Computed values

crystal & space group & case & method & result \\
\hline
Nb3Na2KO9 & P3c1 & - & a switching path (energies and Berry phases in r2SCAN+rVV10) & theoretical polarization switching field 3.1 MV/cm \\
UThO2N2 & R-3m & - & r2SCAN+rVV10 & net magnetization 0.00 μ_B/atom \\
LiKTe & P4/nmm & carriers: holes & PBEsol, with HSE06's band energies & acoustic scattering fraction of the p-type resistivity ρac/ρ (nearest 5%) 0.0 %; hole density-of-states effective mass (HSE06 bands) 1.66 m₀ \\
GaSe with 50% InSe, doped with 10^17.55 cm⁻³ P, grown at 650 °C with anion share 1 & - & - & r2SCAN & log₁₀ of the valence-band hole concentration in cm⁻³ 16.91; log₁₀(compensating charge density/cm⁻³) 13.48; dopant supersaturation 0.0726 eV \\